Computed values

1. TiGeO4 in I-4: HSE06 unit cell volume (Z = 2) 257.1 Å³, volume per atom 21.42 Å³
2. LiCrO2 (lithium chromite) in C2/m: SevenNet-l3i5 (machine-learned potential) (remark: doubtful) unit cell volume (Z = 2) 73.93 Å³
3. La2MgMoO6 in R-3: MACE-MPA-0 (machine-learned potential) unit cell volume (hexagonal axes) 388.5 Å³, number of formula units Z 3
4. Au4Rb2K4BrCl in I-4m2: PET-OMat-S (machine-learned potential) unit cell volume (24 atoms) 802.3 Å³, volume per atom 33.43 Å³
5. ZnBe4S5 in Cmc21: r2SCAN unit cell volume 617.6 Å³, number of formula units Z 4
6. Ga3Au3S3Te2Se in P31m: HSE06+D3(BJ) unit cell volume 273.6 Å³, number of atoms in the cell 12
7. silver aluminum tin sulfide (AgAlSnS4) in I-4: LDA unit cell volume (Z = 2) 312.2 Å³
8. matlockite (PbFCl) in P4/nmm: PBEsol unit cell volume 118.5 Å³, number of atoms in the cell 6, volume per atom 19.75 Å³